compound & space group & case & theory & remark & top zone-centre optical mode [cm^-1] \\
\hline
YAg$_3$F$_7$ & Cm, No. 8 & - & DFT (r2SCAN) & has imaginary modes; without LO-TO splitting & 452 \\
Ca$_2$HgF$_6$ & Immm, No. 71 & +2.4% biaxial strain in the (001) plane, other dimensions held & DFT (r2SCAN) & without LO-TO splitting & 353 \\
Ti$_3$GaVSe$_8$ & R3m, No. 160 & - & PET-OMat-S (machine-learned potential) & without LO-TO splitting & 309 \\
Au$_2$AlBSe$_4$ & I-4, No. 82 & - & DFT-PBEsol & without LO-TO splitting & 530 \\
BaLaMnTe$_4$ & P2$_1$/m, No. 11 & - & r2SCAN+rVV10 & has imaginary modes; without LO-TO splitting & 229 \\
ordered Sn$_{0.125}$Ge$_{0.75}$Si$_{0.125}$ & R3m, No. 160 & - & PET-OMAD-S (machine-learned potential) & without LO-TO splitting & 372 \\
NbCo2Cu & Fm-3m & +1.5% biaxial strain in the (001) plane & DFT (r2SCAN) & without LO-TO splitting & 247 \\
WPt$_2$Cu & Pmmm, No. 47 & - & PET-OMat-S (machine-learned potential) & without LO-TO splitting & 192 \\